Simulation summary

At the r2SCAN meta-GGA level, Rb2AsCl5 [I4mm] shows a cell volume V of 501.5 Å³ and a number of formula units Z of 2. According to DFT (PBE), Cd3Mg4ZnS5Se3 [Cm, #8] has a cell volume V of 804.1 Å³, a number of formula units Z of 2 and a volume per atom of 25.13 Å³. At the r2SCAN meta-GGA level, LaCu2Ga [P6_3/mmc, #194] shows a unit-cell volume of 156.1 Å³ and a number of atoms in the cell of 8. At the r2SCAN+rVV10 level, GeSeS3 [P1, #1] shows a cell volume (Z = 16) of 2004 Å³ and a volume per atom of 25.05 Å³. At the rev-vdW-DF2 level, Zr2Sn2PtSe10 [P3m1, #156] shows a volume of the unit cell (Z = 1) of 370.4 Å³ and a volume per atom of 24.69 Å³. According to LAK, CaSc2CSn [P4/mmm, #123] has a unit cell volume of 104.7 Å³ and a number of atoms in the cell of 5. According to SevenNet-0 (machine-learned potential), MgHfNi2 [Fm-3m] has a conventional cell volume of 238.1 Å³ and a number of atoms in the cell of 16. At the r2SCAN meta-GGA level, TaGe2 [P6222] shows a unit-cell volume (9 atoms) of 144.2 Å³ and a volume per atom of 16.03 Å³. At the r2SCAN+rVV10 level, Lu3SnC [Pm-3m] shows a conventional cell volume (Z = 1) of 104.4 Å³. At the HSE06 hybrid DFT level, Ca2Mg2(CN2)N2 [P6_3/mmc, #194] shows a cell volume V of 243.7 Å³, a number of formula units Z of 2 and a volume per atom of 13.54 Å³. According to PET-OMAD-S (machine-learned potential), B8P3As4Sb [Pm, #6] has a unit-cell volume (Z = 1) of 212.8 Å³ and a volume per atom of 13.30 Å³. According to r2SCAN meta-GGA, MgAu4Sn5 [Cm, #8] has a unit-cell volume of 470.6 Å³ and a number of atoms in the cell of 20. According to PET-OMat-S (machine-learned potential), Mg2Pd2Zn [Immm, #71] has a volume of the conventional unit cell of 175.7 Å³, a number of formula units Z of 2 and a volume per atom of 17.57 Å³. At the r2SCAN+SOC level, HfCuIn [P6_3/mmc, #194] shows a volume of the unit cell (Z = 2) of 108.7 Å³ and a volume per atom of 18.12 Å³. At the vdW-DF-C09 level, ZrTiGe2 [Pmn2_1, #31] shows a unit cell volume of 137.9 Å³ and a number of formula units Z of 2. According to MACE-MPA-0+D3(BJ) (machine-learned potential), α-Bi2Se3 has a conventional cell volume (hexagonal axes, Z = 3) of 424.3 Å³ and a volume per atom of 28.29 Å³. At the MACE-MPA-0 (machine-learned potential) level, Y2ScAlO6 [P-6m2, #187] shows a volume of the conventional unit cell of 129.8 Å³, a number of formula units Z of 1 and a volume per atom of 12.98 Å³. At the AM05 level, Hf3TiRh4As4 [P-43m] shows a cell volume of 211.2 Å³ and a number of atoms in the cell of 12. At the r2SCAN meta-GGA level, Cd2SnSF4 [R-3m, #166] shows a cell volume (hexagonal axes) of 385.9 Å³ and a number of formula units Z of 3. At the DFT (PBE) level, L12 Pt3Sn [Pm-3m, #221] shows a volume of the conventional unit cell (Z = 1) of 66.82 Å³ and a volume per atom of 16.71 Å³. According to r2SCAN meta-GGA, YIn2AlSb4 [I4/mmm, #139] has a volume of the unit cell of 447.2 Å³ and a number of atoms in the cell of 16. According to r2SCAN+rVV10, PbCu2SiS4 [P3_221, #154] has a volume of the unit cell (Z = 3) of 473.3 Å³ and a volume per atom of 19.72 Å³. According to SevenNet-l3i5 (machine-learned potential), TlNbO4 [P2/c, #13] has a cell volume (Z = 2) of 160.1 Å³. At the PET-OMAD-S (machine-learned potential) level, CdSiAs2 [Aem2, #39] shows a conventional cell volume (32 atoms) of 766.4 Å³. According to DFT (PBEsol), Cu2CaGeTe4 [I-42m, #121] has a cell volume of 473.2 Å³ and a number of atoms in the cell of 16. At the r2SCAN meta-GGA level, LaSiF7 [P2_1/c, #14] shows a volume of the conventional unit cell of 488.2 Å³ and a number of atoms in the cell of 36. According to vdW-DF2, TiZn2Ga [P4/mmm, #123] has a volume of the conventional unit cell (4 atoms) of 65.76 Å³. At the HSE06 hybrid DFT level, Ba2Cd3AgGe4 [C222] shows a unit cell volume of 492.3 Å³ and a number of atoms in the cell of 20. According to r2SCAN+rVV10, Cu2TlSb2 [I4/mmm] has a unit cell volume of 224.2 Å³ and a number of formula units Z of 2. At the HSE06 hybrid DFT level, Y4Cu4W7O29(SeO3) [P1, #1] shows a conventional cell volume (Z = 1) of 588.0 Å³. At the r2SCAN meta-GGA level, Mg2Pt3Si [R-3m, #166] shows a conventional cell volume (hexagonal axes, 18 atoms) of 288.2 Å³. According to r2SCAN meta-GGA, CoPt4Ni3 [I4/mmm, #139] has a unit cell volume (Z = 2) of 211.8 Å³.